Calculated properties

Compound  Symmetry  System  Theory  Result  expt.
trigonal K₂AlF₆ (potassium aluminum fluoride)  P3̄m1  -  r²SCAN  lowest zone-centre optic mode frequency (negative when imaginary) 40.99 cm-1  -
monoclinic intermetallic Nb₃CoBi  P2₁/m  -  GGA-PBEsol  lowest zone-centre optic mode frequency (negative when imaginary) 68.20 cm-1  -
monoclinic Ti₂Ta₂Cr₂C₃ (titanium tantalum chromium carbide)  C2/m  -  MACE-MPA-0 (machine-learned potential)  lowest zone-centre optic mode frequency (negative when imaginary) 96.08 cm-1  -
monoclinic TlMgInI₂Br₄  C2  fixed TlCdInI₂Br₄ cell  r²SCAN  lowest zone-centre optic mode frequency (negative when imaginary) 27.38 cm-1; average high-frequency dielectric constant 3.807; long-wavelength index of refraction (isotropic average) 1.951  -
rhombohedral In₇PAs₆  R3m  -  CHGNet 0.3.0 (machine-learned potential)  lowest zone-centre optic mode frequency (negative when imaginary) 10.14 cm-1  -
rhombohedral ordered InAs₀.₆Sb₀.₄  R3m  -  GGA-PBEsol  lowest zone-centre optic mode frequency (negative when imaginary) 25.42 cm-1; directionally averaged lattice thermal conductivity κ_L at 300 K 8.976 W m⁻¹ K⁻¹; phonon thermal conductivity κ_ph in the plane normal to c at 300 K 9.330 W m⁻¹ K⁻¹; κ_l,avg (300 K, no isotope scattering) 9.003 W m⁻¹ K⁻¹  -
3R-silver indium oxide  -  +2.4% strain along [11̄00], no Poisson relaxation  PET-OMat-S (machine-learned potential)  lowest zone-centre optic mode frequency (negative when imaginary) 79.19 cm-1  -
monoclinic Ti₂Pt₂S₆TeSe  Cm  -  rVV10  lowest zone-centre optic mode frequency (negative when imaginary) 79.21 cm-1  -
Hf2Sn  I4/mmm  -  MACE-MPA-0 (machine-learned potential)  lowest zone-centre optic mode frequency (negative when imaginary) 102.8 cm-1  -
orthorhombic LaIBr₂  Cmc2₁  +2% [100] uniaxial strain  rVV10  lowest zone-centre optic mode frequency (negative when imaginary) 47.63 cm-1  -
orthorhombic intermetallic Ta₂V₃  Fmmm  at p = 8 GPa  GGA-PBEsol  lowest zone-centre optic mode frequency (negative when imaginary) 60.87 cm-1  -
rhombohedral TlTaF₆ (thallium tantalum fluoride)  R3̄  -  GGA-PBEsol  lowest zone-centre optic mode frequency (negative when imaginary) 10.23 cm-1; average high-frequency dielectric constant 1.973; long-wavelength index of refraction (isotropic average) 1.405; signed birefringence (n_ε − n_ω) 0.000  -
cubic intermetallic LaNiBi  F4̄3m  -  r²SCAN  lowest zone-centre optic mode frequency (negative when imaginary) 107.6 cm-1  -
chalcopyrite zinc silicon arsenide  -  at p = 1 GPa  r²SCAN  lowest zone-centre optic mode frequency (negative when imaginary) 80.21 cm-1; average high-frequency dielectric constant 10.90; long-wavelength index of refraction (isotropic average) 3.302  ZnSiAs2 (I-42d) at ambient pressure: electronic permittivity 10.308 (in the basal plane); ZnSiAs2 (chalcopyrite, I-42d) at ambient pressure: refractive index 3.19 (at 10600 nm)
MgGe2HgTe4  P2/m  on the lattice of MgSn2HgTe4  r²SCAN  lowest zone-centre optic mode frequency (negative when imaginary) -77.86 cm-1  -
rhombohedral InCoF₆ (indium cobalt fluoride)  R3̄  -  GGA-PBEsol  lowest zone-centre optic mode frequency (negative when imaginary) 114.4 cm-1  -
tetragonal Sr₂H₂BrI  P4mm  -  LDA  lowest zone-centre optic mode frequency (negative when imaginary) 76.37 cm-1; average high-frequency dielectric constant 4.545; long-wavelength index of refraction (isotropic average) 2.132; signed birefringence (n_ε − n_ω) 0.021  -
tetragonal Li₂MgZnAs₂ (lithium magnesium zinc arsenide)  P4̄m2  -  GGA-PBEsol  lowest zone-centre optic mode frequency (negative when imaginary) 100.4 cm-1  -
ZnLiVO4  Cmcm  at 5 GPa  r²SCAN  lowest zone-centre optic mode frequency (negative when imaginary) 107.3 cm-1; average high-frequency dielectric constant 4.108; long-wavelength index of refraction (isotropic average) 2.027  -
hexagonal V₄SiC₂S  P6̄m2  -  PET-OMat-S (machine-learned potential)  lowest zone-centre optic mode frequency (negative when imaginary) 123.0 cm-1  -
ScRhSe  F-43m  -  LDA  lowest zone-centre optic mode frequency (negative when imaginary) 172.7 cm-1  -
tetragonal vanadium digermanide (VGe₂)  I4/mmm  shear strain of +1.8% between the [001] and [110] directions  GGA-PBEsol  lowest zone-centre optic mode frequency (negative when imaginary) 172.7 cm-1  -
cubic intermetallic MgTiPd₂  Fm3̄m  -  r²SCAN  lowest zone-centre optic mode frequency (negative when imaginary) 101.1 cm-1  -
tetragonal BaNi₂Si₂N  I4/mmm  -  GGA-PBEsol  lowest zone-centre optic mode frequency (negative when imaginary) 135.1 cm-1  -
rhombohedral Sn₄SSeTe₂  R3̄m  fixed Pb₄SSeTe₂ cell  r²SCAN  lowest zone-centre optic mode frequency (negative when imaginary) -92.89 cm-1  -
tetragonal K₂SrTa₂O₇ (potassium strontium tantalum oxide)  I4/mmm  at p = 9 GPa  r²SCAN  lowest zone-centre optic mode frequency (negative when imaginary) 71.25 cm-1; average high-frequency dielectric constant 3.909; long-wavelength index of refraction (isotropic average) 1.977; signed birefringence (n_ε − n_ω) -0.090  -
Ni2CuSn  I4/mmm  +1% biaxial strain in the (001) plane  PET-MAD-S 1.6 (machine-learned potential)  lowest zone-centre optic mode frequency (negative when imaginary) 141.8 cm-1  -
trigonal GaAl₃B₂As₆  P3m1  -  r²SCAN  lowest zone-centre optic mode frequency (negative when imaginary) 48.24 cm-1; directionally averaged lattice thermal conductivity κ_L at 300 K 25.48 W m⁻¹ K⁻¹; phonon thermal conductivity κ_ph in the plane normal to c at 300 K 29.70 W m⁻¹ K⁻¹; κ_l,avg (300 K, no isotope scattering) 25.81 W m⁻¹ K⁻¹  -
rhombohedral Ga₄PAsSb₂  R3m  at p = 3 GPa  r²SCAN  lowest zone-centre optic mode frequency (negative when imaginary) 40.39 cm-1  -
tetragonal intermetallic Y₂AgSn  P4/mmm  -  HSE06  lowest zone-centre optic mode frequency (negative when imaginary) 43.23 cm-1  -
Y3Sc2GaN6  C2/m  -  MACE-MPA-0 (machine-learned potential)  lowest zone-centre optic mode frequency (negative when imaginary) -208.6 cm-1  -
LiAgIn2S4  I-4  -  r2SCAN+D3(BJ)-ATM  lowest zone-centre optic mode frequency (negative when imaginary) 51.01 cm-1; average high-frequency dielectric constant 5.428; long-wavelength index of refraction (isotropic average) 2.330  -